Simulation summary

[DFT (PBE)] ScBN₂ in R3m: unit cell volume (hexagonal axes, Z = 3) = 121.5 Å³
[HSEsol] Zn₂NiRe₂TeO₁₄ in P3̄1c: volume of the unit cell = 510.0 Å³, number of formula units Z = 2
[WC] AuAg2SnBi in P3m1: volume of the conventional unit cell (Z = 1) = 118.1 Å³, volume per atom = 23.62 Å³
[DFT (r2SCAN)] Nb5Mn in P4/mmm: unit cell volume = 103.4 Å³, number of formula units Z = 1
[GFN1-xTB (tight binding)] SnSi3C4 in Cm: unit cell volume = 191.3 Å³, number of atoms in the cell = 16, volume per atom = 11.96 Å³
[PET-OMAD-S (machine-learned potential)] cubic perovskite rubidium zinc fluoride in Pm3̄m: unit cell volume (5 atoms) = 69.31 Å³, volume per atom = 13.86 Å³
[r2SCAN+U+rVV10] Na₂Cu(SO₄)₂·6H₂O in P2₁/c: unit-cell volume = 580.9 Å³, number of atoms in the cell = 62
[DFT (PBEsol)] alpha-AgGaO2 in R-3m: unit cell volume (hexagonal axes) = 143.2 Å³, number of atoms in the cell = 12
[r2SCAN+rVV10] NbVF₆ in R3̄: volume of the unit cell (hexagonal axes, 24 atoms) = 319.9 Å³, volume per atom = 13.33 Å³
[r2SCAN+U] CoFe₄GaO₈ in P2/m: conventional cell volume = 300.2 Å³, number of atoms in the cell = 28
[rev-vdW-DF2] AgCrP₂S₆ (silver chromium thiophosphate) in P2/c (remark: not the ground state): volume of the conventional unit cell (20 atoms) = 402.4 Å³
[DFT (PBEsol)] ordered In₀.₅Ga₀.₅As₀.₂₅P₀.₇₅ in Fmm2: unit cell volume = 744.6 Å³, number of atoms in the cell = 32, volume per atom = 23.27 Å³